Simulation summary

Formula  Symmetry  Method  Remark  Result
CoSb2O6 (cobalt(II) antimonate)  P-31m  Boltzmann equation in r²SCAN+U  without scattering by spins  κ_L,max/κ_L,min at room temperature from the r²SCAN+U phonon BTE 1.46; κ_lat along the lowest-conductivity axis (T = 300 K, BTE, r²SCAN+U) 9.30 W m-1 K-1; r2SCAN+U direction-averaged lattice thermal conductivity κ_L at room temperature 12.1 W m-1 K-1
sarcopside-type Ni3(PO4)2  P21/c  Boltzmann equation in r²SCAN+U  without scattering by spins  κ_L,max/κ_L,min at room temperature from the r²SCAN+U phonon BTE 1.67; κ_lat along the lowest-conductivity axis (T = 300 K, BTE, r²SCAN+U) 6.15 W m-1 K-1; r2SCAN+U BTE lattice thermal conductivity κ_lat at room temperature, averaged over x, y and z 8.47 W m-1 K-1